Fe2Ge3 in P-4c2 was studied in rVV10, where its spin moment of Fe equals 0.40 μB.

Within HSEsol, orthorhombic perovskite terbium orthoferrite (remark: 4f moments left out) is found to have a spin moment of Fe of 3.94 μB. In experiments on it, the ordered moment is 4.8 μB (for Fe, 1.5 K, neutron diffraction).